Within DFT-r2SCAN, the Hf-Ir-Pt compound HfIr₂Pt (No. 123) is found to have a states at the Fermi level per eV per atom of its element (Hf 5d) of 0.13, a states at the Fermi level per eV per atom of its element (Ir 5d) of 0.52 and a states at the Fermi level per eV per atom of its element (Pt 5d) of 0.23.
Within r²SCAN+rVV10 with HSE06 band edges, the TiP₂S₆(100)/Cs₂HgO₂(110) interface is found to have a valence offset (film less substrate) of -0.84 eV and a conduction offset (film less substrate) of -1.92 eV.
Within HSE06 + spin-orbit coupling, hole transport in GaInZnTeS₃ (No. 1) is found to have a Seebeck coefficient at 300 K (doping 1e+18 per cm³) of 541 μV/K, a Seebeck coefficient at 300 K (doping 1e+19 per cm³) of 349 μV/K, a Seebeck coefficient at 300 K (doping 1e+20 per cm³) of 190 μV/K and a Seebeck coefficient at 300 K (doping 1e+21 per cm³) of 75 μV/K.
Within DFT-PBEsol, a calcium-for-magnesium substitution in MgSc₂CSn (No. 10) (1/6 substitution) is found to have a substitution energy of 0.12 eV.
GaAsHI (No. 156) was studied in r²SCAN with independent particles and HSE06's gap, where its spread of the onset of absorption between polarisations equals 2.01 eV, its electronic permittivity by independent particles equals 6.32, its limiting solar efficiency of a film 500 nm thick equals 28.1 % and its absorption coefficient at 589 nm equals 1.99 per μm.
monolayer MoSSe (S side down) on TiN(100) was studied in r²SCAN+rVV10 with HSE06 band edges (remark: this method failed a lab check: a barrier's change between two contacts, against spectra), where its electron barrier equals 0.135 eV and its hole barrier equals 1.812 eV.
Co₃WP₆O₂₄ (No. 1) was studied in r²SCAN+U, where its states at the Fermi level per eV per atom of its element (Co 3d) equals 0.11, its states at the Fermi level per eV per atom of its element (W 5d) equals 0.009, its states at the Fermi level per eV per atom of its element (P 3p) equals 0.004 and its states at the Fermi level per eV per atom of its element (O 2p) equals 0.24.
Boron interstitial migration in NbNiB (niobium nickel boride) (No. 63) (path: the easiest) was studied in r²SCAN on a learned potential's paths, where its migration barrier equals 2.58 eV.
glassy Al₀.₆₈Hf₀.₁₉Si₀.₁₃O₁.₆₆ was studied in r²SCAN+rVV10 (remark: a learned potential made the glass; this method failed its lab check; its conductivities tend to be low), where its Allen-Feldman thermal conductivity (100 K) equals 0.410 W/(m K), its Allen-Feldman thermal conductivity (150 K) equals 0.627 W/(m K), its Allen-Feldman thermal conductivity (200 K) equals 0.795 W/(m K), its Allen-Feldman thermal conductivity (250 K) equals 0.920 W/(m K), its Allen-Feldman thermal conductivity (400 K) equals 1.13 W/(m K) and its Allen-Feldman thermal conductivity (500 K) equals 1.20 W/(m K).
Within DFT-r2SCAN, Ag6ClF7 (R3) is found to have a volume of 15.5 Å³/atom.
the Ti-Ni-Pt-Sn compound Ti₂NiPtSn₂ (No. 6) was studied in DFT-r2SCAN, where its elastic constant (C46) equals 4.2 GPa.
Electron self-trapping in dipotassium sodium citrate (C₆H₅K₂NaO₇) (No. 2) was studied in r²SCAN+rVV10, where its trapping energy equals 1.09 eV, its level below conduction band equals 3.32 eV and its distortion energy equals 2.23 eV.